Calculated properties

When Mg2IrPt9 [P4/mmm] is calculated with r²SCAN, the energy above hull is 46 meV/atom, the cohesive energy is 5.53 eV/atom, the states at Fermi level is 0.83 per eV per atom, the unenhanced Sommerfeld coefficient is 23.4 mJ/(mol K²), the density is 18.27 g/cm³ and the formation energy with spin-orbit coupling is -0.373 eV/atom.
When triiron aluminide (Fe<sub>3</sub>Al) [I4/mmm] is calculated with r²SCAN, the energy above hull is 30 meV/atom, the cohesive energy is 4.55 eV/atom, the states at Fermi level is 0.53 per eV per atom, the unenhanced Sommerfeld coefficient is 5.00 mJ/(mol K²) and the density is 6.66 g/cm³. Experimentally, Fe3Al (DO3, Fm-3m) has a density of 6.72 g/cm³ (listed for Cr-containing Fe3Al (about 5% Cr, minor Mo, Nb, Zr, B)).
We ran r²SCAN on Zr12TiZn3 [P4/mmm] and found that its energy above hull is 50 meV/atom, its cohesive energy is 4.91 eV/atom, its states at Fermi level is 0.93 per eV per atom, its unenhanced Sommerfeld coefficient is 35.2 mJ/(mol K²) and its density is 6.66 g/cm³.
When Ba<sub>2</sub>Cu<sub>3</sub>AlGe<sub>4</sub> [P-4m2] is calculated with r²SCAN, the energy above hull is 93 meV/atom, the cohesive energy is 3.85 eV/atom, the states at Fermi level is 0.39 per eV per atom, the unenhanced Sommerfeld coefficient is 9.2 mJ/(mol K²) and the density is 6.36 g/cm³.